DFT results

HSE06 + spin-orbit coupling gives ordered Ba$_{0.5}$Sr$_{0.25}$Ca$_{0.25}$Te (space group P2/m) a undoped Seebeck coefficient (900 K) of -273 μV/K. r2SCAN predicts that BaAgZr$_2$F$_{11}$ (space group I4$_1$/a) has an electron mass (in the ab plane) of 31 m_e. r2SCAN gives Ni$_3$PtO (space group Pm$\bar{3}$m) a shear modulus of 73.9 GPa, a Young's modulus of 193 GPa, a Poisson ratio of 0.31, a density of 11.4 g/cm³, a hydrostatic bulk modulus of 168 GPa and a universal anisotropy index of 0.15. r2SCAN gives Sr2Cu2TeO6Br2 (space group P21/c) a mean on site force constant (Sr) of 78 N/m, a mean on site force constant (Cu) of 214 N/m, a mean on site force constant (Te) of 697 N/m, a mean on site force constant (Br) of 43 N/m and a mean on site force constant (O) of 215 N/m. r2SCAN gives Y$_6$Ag$_5$Bi (space group Immm) an interband ε2 (0.5 eV) of 72, an interband ε2 (0.75 eV) of 35, an interband ε2 (1 eV) of 25, an interband ε2 (1.25 eV) of 17, an interband ε2 (1.5 eV) of 17 and an interband ε2 (2 eV) of 12. r2SCAN gives Y$_4$N$_2$Se$_2$S (space group C2/m) an electronic permittivity of 6.18, an ionic permittivity of 8.47, a refractive index of 2.49, a birefringence of 0.101, a reflectance below the gap of 0.182 and an electronic polarisability of 30.3 Å³ per formula unit. r2SCAN+rVV10 with HSE06 band edges gives interstitial P in Cs$_2$RbInP$_2$ (space group Ibam) (in the growth that favours it most) a formation energy with Fermi level at valence band top (charge +3) of 0.60 eV, a formation energy with Fermi level at valence band top (charge +2) of 0.37 eV, a formation energy with Fermi level at valence band top (charge +1) of 0.52 eV, a formation energy with Fermi level at valence band top (charge 0) of 0.90 eV and a formation energy with Fermi level at valence band top (charge -1) of 2.16 eV. r2SCAN+rVV10 gives MoS$_2$(0001) (P6$_3$/mmc) with a ZrRu(100) (Pm$\bar{3}$m) overlayer (remark: this method failed a lab check: work of separation) a work of separation of 2.05 J/m². r2SCAN gives Th3Ni2B2C3 (space group I4/mmm) an electrons per atom (filled shells, C 2p) of 3.1 and a band centre from the Fermi level (filled shells, C 2p) of -2.48 eV. r2SCAN+rVV10 shifted to the HSE06 gap predicts that Ra2CuO2Br (space group R-3m) has a refractive index at long wavelengths of 1.86, an electronic permittivity of 3.45, a refractive index at 589 nm of 1.91, a birefringence at long wavelengths of 0.046, a birefringence at 589 nm of 0.061 and a Abbe number of 23. r2SCAN+rVV10 predicts that amorphous 71SnO$_2$-29ZrO$_2$ (mol%) (remark: a learned potential made the glass; this method failed its lab check; its conductivities tend to be low) has a Allen-Feldman thermal conductivity (100 K) of 0.445 W/(m K), a Allen-Feldman thermal conductivity (150 K) of 0.613 W/(m K), a Allen-Feldman thermal conductivity (200 K) of 0.735 W/(m K), a Allen-Feldman thermal conductivity (250 K) of 0.821 W/(m K), a Allen-Feldman thermal conductivity (400 K) of 0.958 W/(m K) and a Allen-Feldman thermal conductivity (500 K) of 1.00 W/(m K). r2SCAN gives LaAu$_2$GaAl$_4$ (space group P4/nmm) a states at the Fermi level of 0.24 per eV per atom. r2SCAN gives La$_2$NiIr$_4$P$_3$ (space group P$\bar{4}$m2) a resistivity times mean free path along worst axis of 60.0 ×10⁻¹⁶ Ω m² and a spin polarisation of current of 43 %. r2SCAN gives CaYPdAu (space group Amm2) an electrons per atom (filled shells, Y 4d) of 2.0, a band centre from the Fermi level (filled shells, Y 4d) of -2.21 eV, an electrons per atom (filled shells, Pd 4d) of 9.5, a band centre from the Fermi level (filled shells, Pd 4d) of -3.06 eV, an electrons per atom (filled shells, Au 5d) of 9.7 and a band centre from the Fermi level (filled shells, Au 5d) of -5.12 eV. LDA predicts that a substitutional Ni impurity at the Ag site in NaAg$_3$S$_2$ (space group Fd$\bar{3}$m) (1 in 12) (remark: doubtful: it includes the strain energy of another functional's geometry) has a substitution energy of 0.9 eV. r2SCAN gives TiCrGaC (space group P-6m2) a mean field temperature of 697 K and a Curie Weiss temperature of 696 K. r2SCAN+rVV10 predicts that an AgCuHgSnTe$_4$(101) slab (space group I$\bar{4}$) (Ag-terminated, with Te and Hg beneath and, on the other side, Te-terminated, with Sn beneath) has a mean surface energy of 0.51 J/m² and a mean tensile surface stress averaged over directions of 0.2 N/m. r2SCAN+rVV10 gives olivine-structured BeAl$_2$O$_4$(100) with a Ni(001) overlayer a spacing of 1.66 Å. r2SCAN predicts that O migration by the vacancy mechanism in Y2O3 (bixbyite, charge +2) (remark: not checked against measurements) has a migration barrier (one hop, over the third shortest distance, 3.12 Å) of 0.55 eV. r2SCAN predicts that amorphous 33.3Al$_2$O$_3$-38.7MgO-28SiO$_2$ (mol%) (remark: a learned potential made the glass) has a static dielectric constant of 8.208. r2SCAN+rVV10 and r2SCAN predicts that Ba$_2$OBr$_2$ (space group Ibam) has a strongest infrared line of 297 cm-1, a strongest infrared line's intensity of 675 km/mol, a total infrared intensity of 1705 km/mol and a highest polar longitudinal frequency of 410 cm-1. HSE06 predicts that Rb$_2$CdVCl$_6$ (space group Fm$\bar{3}$m) has a sizes of the largest moments within atomic spheres (V) of 2.50 μB. r2SCAN+rVV10 gives IrAsO$_5$ (space group P2$_1$2$_1$2) (remark: the magnetic order is undecided) a largest atomic moment of 0.26 μB, a magnetisation of 0.05 T, a size of the spin polarisation at Fermi level of 11 % and a lead of parallel spins over the best other order of 0.0 meV per magnetic atom. r2SCAN predicts that a SrNi$_2$Si(011) slab (space group Pmmn) (Sr-terminated, with Ni beneath) has an outer atoms move out from slab middle (Sr) of -0.09 Å. r2SCAN+U gives CuHgH$_2$F$_6$ (space group P2$_1$/c) an energy above hull of 37 meV/atom, a density of 5.21 g/cm³ and a formation energy with spin-orbit coupling of -1.674 eV/atom. r2SCAN+rVV10 shifted to the HSE06 gap gives Cs$_4$HTeI (space group I4mm) a refractive index at 589 nm (across c) of 1.97 and a refractive index at 589 nm (along c) of 1.98. r2SCAN predicts that Ti6NbZn (space group P4/mmm) has a resistivity times mean free path along worst axis of 12.3 ×10⁻¹⁶ Ω m² and a spin polarisation of current of 32 %. r2SCAN predicts that Mg$_6$Sn$_2$Ge (space group Immm) has an energy above hull of 9 meV/atom, a cohesive energy of 2.58 eV/atom, a density of 3.46 g/cm³ and a formation energy with spin-orbit coupling of -0.282 eV/atom. r2SCAN+U gives Ba$_4$Mn$_3$ThO$_{12}$ (space group R$\bar{3}$m) a volume of 14 Å³ per atom. r2SCAN predicts that Sc$_3$Hf$_4$NbN$_8$ (space group R$\bar{3}$m) has a states at Fermi level with spin-orbit coupling of 0.26 per eV per atom and a cohesive energy with spin-orbit coupling of 7.02 eV/atom. r2SCAN gives Y12Ni6Bi (space group Im-3) an elastic constant (C11) of 98.9 GPa, an elastic constant (C12) of 38.5 GPa and an elastic constant (C44) of 27.1 GPa. LDA gives ScAgZnAl (space group F$\bar{4}$3m) a Poisson's ratio (Hill average) of 0.337, a longitudinal speed of sound in a polycrystal of 5.089 km/s, a transverse speed of sound in a polycrystal of 2.522 km/s and an elastic Debye temperature of 334.5 K.